When CaYMgAl [F-43m] is calculated with r2SCAN, the formation energy is -0.22 eV atom⁻¹. We ran r²SCAN+rVV10 on glassy Zr0.64Ti0.08Nb0.06Te0.22O2.03 (remark: a learned potential made the glass) and found that its harmonic specific heat at 100 K is 0.181 J/(g K), its harmonic specific heat at 150 K is 0.278 J/(g K), its harmonic specific heat at 200 K is 0.352 J/(g K), its harmonic specific heat at 250 K is 0.407 J/(g K), its harmonic specific heat at 300 K is 0.447 J/(g K) and its harmonic specific heat at 400 K is 0.498 J/(g K). We ran r2SCAN on Ba7Ti2Ta4O21 [R-3m] and found that its shortest Ta–O distance is 1.85 Å, its shortest Ti–O distance is 1.85 Å and its shortest Ba–O distance is 2.67 Å. We ran HSE06 on the O_i defect in t-zirconium oxide and found that its charge-state transition level (2+/0) referenced to the VBM is 1.64 eV, its charge-state transition level (2+/0) under the CBM is 4.08 eV, its charge-state transition level (0/2-) referenced to the VBM is 2.48 eV and its charge-state transition level (0/2-) under the CBM is 3.23 eV. We ran PBEsol+DMFT on CaPd2GeSi [I4mm] and found that its largest persistent d-electron local moment in the paramagnet is 0.015 μ_B, its highest instantaneous on-site magnetic moment of the d electrons is 0.712 μ_B and its ratio of the quasiparticle effective mass to the band mass is 1.011. We ran r²SCAN+rVV10 on BaCaNi3 [P3m1] and found that its ħω_p is 2.85 eV, its v_F,rms is 3.48 ×10⁵ m/s, its ρλ is 24.1 ×10⁻¹⁶ Ω m², its minimum plasma frequency is 2.25 eV, its largest principal value of ω_p is 3.11 eV and its resistivity scaling figure of merit ρλ for the best axis is 19.9 ×10⁻¹⁶ Ω m². We ran SevenNet-l3i5 (machine-learned potential) on MgCd2Zn2O5 [R3m] and found that its lowest Γ-point phonon frequency excluding acoustic modes (imaginary reported as negative) is 37.56 cm^-1. We ran HISS on SrAuSi2P3 [P21/m] and found that its bulk modulus B is 46 GPa. When the P63/mmc Ti2AlC(0001)/C2/c YNbO4(010) interface is calculated with r²SCAN+rVV10 (remark: this method failed a lab check: work of separation), the interface separation energy is 2.72 J/m^2. When FeHfF6 [P-1] is calculated with r²SCAN+U, the T_N is 2.2 K, the mean-field ordering temperature is 2.8 K, the Curie–Weiss temperature is -3.3 K, the energy width of the spin-wave spectrum is 0.40 meV and the maximum spin-wave velocity is 0.28 km/s. We ran optPBE-vdW on TiTa2Ge6 [C222] and found that its electronic density of states near the Fermi level (within about 0.4 eV) is 0.340 states/eV per atom. We ran r2SCAN on half-Heusler HfRhAs and found that its cell volume per atom is 18.4 Å³ per atom. When europium oxyfluoride [P4/nmm] is calculated with r2SCAN, the total magnetic moment per atom is 2.00 Bohr magnetons per atom. When Hf4BSe5 [C2/m] is calculated with r2SCAN, the bandwidth of hyperbolic dispersion is 0.15 eV and the mean imaginary part of the interband dielectric function from 800 to 2500 nm is 3.1. We ran r2SCAN on La8RuRh2Ir [P2/m] and found that its formation energy is -0.54 eV atom⁻¹. We ran r2SCAN on TaNiAu [Imm2] and found that its Ta 5d orbital occupancy per atom is 4.1, its occupied Ta 5d band center relative to the Fermi level is -3.04 eV, its Ni 3d orbital occupancy per atom is 8.9, its occupied Ni 3d band center relative to the Fermi level is -2.08 eV, its Au 5d orbital occupancy per atom is 9.5 and its occupied Au 5d band center relative to the Fermi level is -5.96 eV.